Task: estimate the SevenNet-0+D3(BJ) (machine-learned potential) result for Zn3As2O6 (P21/c).
Answer: cell volume V 662.8 Å³ and number of atoms in the cell 44

Task: estimate the BLYP result for marokite (CaMn2O4).
Answer: cell volume V 333.5 Å³ and number of formula units Z 4

Task: estimate the mBEEF result for BaZrO3 (R-3, rhombohedral).
Answer: cell volume V (hexagonal axes, Z = 6) 495.2 Å³

Q: What does PBE give for Au3Bi2PS6 (P-3m1, trigonal)?
A: The cell volume V is 245.2 Å³ and the number of atoms in the cell is 12.

Task: estimate the PBEsol result for MgZn7Se8 (Pm, monoclinic).
Answer: cell volume V 366.5 Å³ and number of formula units Z 1

Task: estimate the PET-OMat-S (machine-learned potential) result for Ga5AlP6 (C222).
Answer: cell volume V 500.9 Å³ and number of formula units Z 2

Q: What does PBEsol give for WSiC2 (P3m1, trigonal)?
A: The cell volume V (Z = 2) is 91.83 Å³ and the volume per atom is 11.48 Å³.

Q: What does SevenNet-l3i5 (machine-learned potential) give for CaPdSe2O6 (C2/c)?
A: The cell volume V (40 atoms) is 602.7 Å³.

Task: estimate the PBE+D3(BJ) result for NbMoS2Se2 (Pm).
Answer: cell volume V 113.4 Å³ and number of formula units Z 1

Q: What does r2SCAN give for Sn2Ge3Se5 (Immm)?
A: The cell volume V (20 atoms) is 484.0 Å³.

Q: What does PBE give for L12 VIr3?
A: The cell volume V is 56.26 Å³ and the number of atoms in the cell is 4.

Task: estimate the r2SCAN result for Sc2NiPt (Amm2, orthorhombic).
Answer: cell volume V 141.0 Å³, number of atoms in the cell 8 and volume per atom 17.63 Å³

Task: estimate the r2SCAN result for AuHg3 (Pm-3n, cubic).
Answer: cell volume V 177.0 Å³, number of formula units Z 2 and volume per atom 22.13 Å³

Task: estimate the LDA result for Hf2Si3C5 (I-4m2).
Answer: cell volume V (20 atoms) 242.7 Å³ and volume per atom 12.14 Å³

Task: estimate the r2SCAN result for InYS2 (Cmme).
Answer: cell volume V (16 atoms) 364.1 Å³

Task: estimate the r²SCAN+rVV10 result for InGaS3 (Pnnm, orthorhombic).
Answer: cell volume V 446.4 Å³ and number of atoms in the cell 20

Q: What does PBEsol give for MgCu2GeTe3Se (Cm, monoclinic)?
A: The cell volume V is 421.7 Å³, the number of formula units Z is 2 and the volume per atom is 26.35 Å³.

Task: estimate the r²SCAN+rVV10 result for Al2CS (P-3m1).
Answer: cell volume V 123.5 Å³, number of formula units Z 2 and volume per atom 15.44 Å³

Q: What does PBEsol give for AuZnGaSe3 (Cm, monoclinic)?
A: The cell volume V is 282.8 Å³ and the number of formula units Z is 2.

Task: estimate the PBEsol result for Cs2ScO6Cl (Fm-3m, cubic).
Answer: cell volume V 548.5 Å³ and number of formula units Z 4

Q: What does SevenNet-0 (machine-learned potential) give for beta-Ga2O3 (C2/m, monoclinic)?
A: The cell volume V is 219.2 Å³, the number of atoms in the cell is 20 and the volume per atom is 10.96 Å³.

Q: What does r²SCAN+D3 give for half-Heusler TiNiSn?
A: The cell volume V (12 atoms) is 202.7 Å³.

Task: estimate the TPSS result for Li2Sn2Se3 (C2/m, monoclinic).
Answer: cell volume V (14 atoms) 344.1 Å³

Q: What does PET-MAD-S 1.6+D3(BJ) (machine-learned potential) give for HfZrTi2S4Se4 (C2/m, monoclinic)?
A: The cell volume V is 530.5 Å³ and the number of atoms in the cell is 24.